Simulation summary

## Ru2Si (Pnma)
r²SCAN results
volume of the unit cell: 155.9 Å³
number of atoms in the cell: 12

## AgSn3Se6 (R3)
r²SCAN+rVV10 results
volume of the unit cell (hexagonal axes): 774.0 Å³
number of formula units Z: 3

## face-centered cubic tin
GFN1-xTB (tight binding) results
volume of the unit cell (4 atoms): 80.47 Å³

## MgLaCuP2 (P3m1)
r²SCAN results
volume of the unit cell (5 atoms): 102.9 Å³
volume per atom: 20.57 Å³

## tetragonal AgCuMgSiTe<sub>4</sub> (I-4, no. 82)
HSE results
volume of the unit cell: 473.8 Å³
number of formula units Z: 2

## rhombohedral Mg<sub>4</sub>Rh<sub>3</sub>Au (R-3m, no. 166)
r²SCAN results
volume of the unit cell (hexagonal axes): 364.6 Å³
number of formula units Z: 3

## ScZn11Ga (C2/m)
r²SCAN results
volume of the unit cell (26 atoms): 387.1 Å³
volume per atom: 14.89 Å³

## trigonal RbAu<sub>3</sub>PBr (P3m1, no. 156)
GGA-PBE results
volume of the unit cell: 195.1 Å³
number of atoms in the cell: 6

## alpha-molybdenum diboride (P6/mmm, no. 191)
GGA-PBEsol results
volume of the unit cell (Z = 1): 25.86 Å³

## cubic BaTaO<sub>3</sub> (Pm-3m, no. 221)
CHGNet 0.3.0 (machine-learned potential) results
volume of the unit cell: 70.56 Å³
number of atoms in the cell: 5

## trigonal TiBe<sub>2</sub>CN (P-3m1, no. 164)
r²SCAN results
volume of the unit cell: 78.90 Å³
number of atoms in the cell: 10

## B4N2PAs (Pmm2)
TM results
volume of the unit cell: 72.12 Å³
number of formula units Z: 1